Simulation summary

Task: estimate the r²SCAN result for TiTaSnC [P-6m2].
Answer: elastic constant (C11) 240 GPa, elastic constant (C12) 130 GPa, elastic constant (C13) 119 GPa, elastic constant (C33) 289 GPa and elastic constant (C44) 100 GPa

Task: estimate the r²SCAN result for Sc6Al2ON [Fm-3m].
Answer: elastic constant (C11) 225 GPa, elastic constant (C12) 55.7 GPa and elastic constant (C44) 87.5 GPa

Q: What does r2SCAN+rVV10 give for CsGdTe4 [P4/nbm]?
A: The elastic constant (C11) is 59.4 GPa, the elastic constant (C12) is 34.1 GPa, the elastic constant (C13) is 13.5 GPa, the elastic constant (C33) is 43.3 GPa, the elastic constant (C44) is 12.9 GPa and the elastic constant (C66) is 39.0 GPa.

Q: What does r2SCAN+rVV10 give for C12H12CoN4O4 [C2/c] (remark: elastically unstable)?
A: The elastic constant (C11) is 31.4 GPa, the elastic constant (C12) is 12.8 GPa, the elastic constant (C13) is 11.9 GPa, the elastic constant (C22) is 23.3 GPa, the elastic constant (C23) is 13.6 GPa and the elastic constant (C33) is 18.9 GPa.

Q: What does r²SCAN give for Lu6Mn23 [Fm-3m]?
A: The elastic constant (C11) is 156 GPa, the elastic constant (C12) is 29.8 GPa and the elastic constant (C44) is 68.8 GPa.

Q: What does r²SCAN give for NaLiSe [Pnma]?
A: The elastic constant (C11) is 67.8 GPa, the elastic constant (C12) is 15.9 GPa, the elastic constant (C13) is 15.8 GPa, the elastic constant (C22) is 70.0 GPa, the elastic constant (C23) is 24.6 GPa and the elastic constant (C33) is 52.5 GPa.

Q: What does r²SCAN give for ordered Ta1.5Nb0.5Co [Fmm2]?
A: The elastic constant (C44) is 79.7 GPa, the elastic constant (C55) is 78.0 GPa and the elastic constant (C66) is 81.5 GPa.

Q: What does r²SCAN give for AuGeP [C2]?
A: The elastic constant (C44) is 73.5 GPa, the elastic constant (C55) is 75.6 GPa, the elastic constant (C66) is 29.1 GPa, the elastic constant (C15) is -31.4 GPa, the elastic constant (C25) is -2.1 GPa and the elastic constant (C35) is -54.5 GPa.

Q: What does r²SCAN give for RuRh2Pt6 [C2/m]?
A: The elastic constant (C46) is 4.0 GPa.

Task: estimate the r²SCAN result for Ti2V2C3 [C2/m].
Answer: elastic constant (C44) 141 GPa, elastic constant (C55) 107 GPa, elastic constant (C66) 142 GPa, elastic constant (C15) -1.0 GPa, elastic constant (C25) -17.5 GPa and elastic constant (C35) -17.1 GPa

Q: What does r2SCAN+rVV10 give for K3InCl6 [P21/c]?
A: The elastic constant (C11) is 37.0 GPa, the elastic constant (C12) is 17.3 GPa, the elastic constant (C13) is 13.0 GPa, the elastic constant (C22) is 31.9 GPa, the elastic constant (C23) is 14.8 GPa and the elastic constant (C33) is 34.9 GPa.

Task: estimate the r²SCAN result for LaNi2AsN [Cmcm].
Answer: elastic constant (C44) 74.2 GPa, elastic constant (C55) 87.1 GPa and elastic constant (C66) 81.2 GPa

Q: What does r²SCAN give for ZnSe3O9 [Cc]?
A: The elastic constant (C11) is 49.2 GPa, the elastic constant (C12) is 17.7 GPa, the elastic constant (C13) is 31.1 GPa, the elastic constant (C22) is 50.5 GPa, the elastic constant (C23) is 21.4 GPa and the elastic constant (C33) is 32.5 GPa.

Q: What does r²SCAN give for La3NiSi3 [Imm2]?
A: The elastic constant (C11) is 118 GPa, the elastic constant (C12) is 46.4 GPa, the elastic constant (C13) is 50.1 GPa, the elastic constant (C22) is 122 GPa, the elastic constant (C23) is 44.1 GPa and the elastic constant (C33) is 110 GPa.

Task: estimate the r2SCAN+rVV10 result for C2H6CsF2Ga [C2/c].
Answer: elastic constant (C44) 4.3 GPa, elastic constant (C55) 5.9 GPa, elastic constant (C66) 2.5 GPa, elastic constant (C15) 3.3 GPa, elastic constant (C25) 0.3 GPa and elastic constant (C35) -1.4 GPa

Task: estimate the r2SCAN+U+rVV10 result for Mo2O5 [Pmmn].
Answer: elastic constant (C11) 281 GPa, elastic constant (C12) 97.7 GPa, elastic constant (C13) 65.0 GPa, elastic constant (C22) 270 GPa, elastic constant (C23) 90.6 GPa and elastic constant (C33) 137 GPa

Task: estimate the r²SCAN result for Ag5TeS6 [C2/m] (remark: elastically unstable).
Answer: elastic constant (C11) 80.5 GPa, elastic constant (C12) 52.2 GPa, elastic constant (C13) 49.3 GPa, elastic constant (C22) 111 GPa, elastic constant (C23) 59.7 GPa and elastic constant (C33) 95.1 GPa

Task: estimate the r²SCAN result for TaWC [P3m1].
Answer: elastic constant (C11) 542 GPa, elastic constant (C12) 146 GPa, elastic constant (C13) 194 GPa, elastic constant (C33) 551 GPa, elastic constant (C44) 159 GPa and elastic constant (C14) -36.0 GPa

Task: estimate the r²SCAN result for In4Sn5 [C2/m].
Answer: elastic constant (C46) -0.5 GPa

Task: estimate the r²SCAN result for Sc6CoAl2 [P-62m].
Answer: elastic constant (C11) 120 GPa, elastic constant (C12) 61.4 GPa, elastic constant (C13) 47.6 GPa, elastic constant (C33) 114 GPa and elastic constant (C44) 53.4 GPa

Task: estimate the r2SCAN+U result for CrV(PO4)2F2 [P-1].
Answer: elastic constant (C44) 68.6 GPa, elastic constant (C55) 68.3 GPa, elastic constant (C66) 18.1 GPa, elastic constant (C14) -5.1 GPa, elastic constant (C15) 1.1 GPa and elastic constant (C16) -11.0 GPa

Q: What does r2SCAN+U give for double perovskite Bi2NiMnO6 [P21/c]?
A: The elastic constant (C44) is 87.6 GPa, the elastic constant (C55) is 72.1 GPa, the elastic constant (C66) is 73.2 GPa, the elastic constant (C15) is 4.4 GPa, the elastic constant (C25) is 16.8 GPa and the elastic constant (C35) is 15.8 GPa.

Task: estimate the r²SCAN result for NbO2 [P-1].
Answer: elastic constant (C45) -44.9 GPa, elastic constant (C46) -26.0 GPa and elastic constant (C56) 12.2 GPa

Q: What does r²SCAN give for TiPS [Immm]?
A: The elastic constant (C11) is 209 GPa, the elastic constant (C12) is 44.1 GPa, the elastic constant (C13) is 78.5 GPa, the elastic constant (C22) is 352 GPa, the elastic constant (C23) is 61.3 GPa and the elastic constant (C33) is 221 GPa.

Q: What does r²SCAN give for Ti2ZnAl3 [Cmmm]?
A: The elastic constant (C11) is 209 GPa, the elastic constant (C12) is 65.1 GPa, the elastic constant (C13) is 76.2 GPa, the elastic constant (C22) is 214 GPa, the elastic constant (C23) is 73.8 GPa and the elastic constant (C33) is 198 GPa.

Q: What does r²SCAN give for Ca2Pd6Sn [C2/m]?
A: The elastic constant (C46) is -4.3 GPa.

Q: What does r²SCAN give for Ba2ZnSc(BO3)3 [P-1]?
A: The elastic constant (C24) is -0.7 GPa, the elastic constant (C25) is 6.4 GPa, the elastic constant (C26) is 33.2 GPa, the elastic constant (C34) is 17.3 GPa, the elastic constant (C35) is 18.4 GPa and the elastic constant (C36) is 12.5 GPa.

Task: estimate the r²SCAN result for La2Pt6Ge [C2/m].
Answer: elastic constant (C44) 34.4 GPa, elastic constant (C55) 35.9 GPa, elastic constant (C66) 62.5 GPa, elastic constant (C15) 9.5 GPa, elastic constant (C25) -8.2 GPa and elastic constant (C35) 8.6 GPa

Q: What does r2SCAN+U give for FeIrO5 [P-1]?
A: The elastic constant (C24) is -12.7 GPa, the elastic constant (C25) is -10.0 GPa, the elastic constant (C26) is 16.9 GPa, the elastic constant (C34) is 22.1 GPa, the elastic constant (C35) is -46.2 GPa and the elastic constant (C36) is -1.2 GPa.

Task: estimate the r²SCAN result for V4W3Mo4 [C2/m].
Answer: elastic constant (C44) 114 GPa, elastic constant (C55) 120 GPa, elastic constant (C66) 104 GPa, elastic constant (C15) 23.2 GPa, elastic constant (C25) -29.2 GPa and elastic constant (C35) 5.8 GPa

Task: estimate the r²SCAN result for Nb2Ni3B2 [Cmmm].
Answer: elastic constant (C44) 133 GPa, elastic constant (C55) 212 GPa and elastic constant (C66) 113 GPa

Task: estimate the r²SCAN result for YMg3Pd [P21/m].
Answer: elastic constant (C44) 10.4 GPa, elastic constant (C55) 17.2 GPa, elastic constant (C66) 28.6 GPa, elastic constant (C15) 8.2 GPa, elastic constant (C25) -2.6 GPa and elastic constant (C35) -8.2 GPa